{"formula": "cubic CaFeO6SnSr", "sg": "F-43m, #216", "xc": "HSE06", "computed band gap [eV]": 0.0}
{"formula": "tetragonal AuNiZn6", "sg": "P4/mmm, #123", "xc": "r2SCAN", "interband ε2 (3 eV)": 11, "interband ε2 (5 eV)": 4.8}
{"formula": "rhombohedral Ac6MoO12", "sg": "R-3, #148", "xc": "r2SCAN", "computed least direct gap [eV]": 2.66, "computed band gap with spin-orbit coupling [eV]": 2.56}
{"formula": "hexagonal Gd5Sn3", "sg": "P63/mcm, #193", "xc": "r2SCAN", "remark": "metallic, and in good metals electrons carry most of the heat", "bulk over shear modulus": 1.58, "longitudinal sound speed [km/s]": 3.72, "transverse sound speed [km/s]": 2.18, "mean sound speed [km/s]": 2.41, "Debye temperature [K]": 232, "minimum lattice thermal conductivity [W/(m K)]": 0.47}